According to PET-OMAD-S (machine-learned potential), CGeSi14 (P-42m) has a cell volume of 298.5 Å³ and a number of atoms in the cell of 16.
According to r2SCAN meta-GGA, scandium zinc boride (Sc7Zn3B10) (Amm2, no. 38) has a unit cell volume of 477.6 Å³ and a number of formula units Z of 2.
At the r2SCAN meta-GGA level, yttrium nickel germanide (YNi3Ge2) (C2/m, no. 12) shows a cell volume of 531.7 Å³ and a number of formula units Z of 6.
At the r2SCAN meta-GGA level, strontium rhodium germanide (SrRhGe3) (I4mm, no. 107) shows a cell volume V (10 atoms) of 201.1 Å³.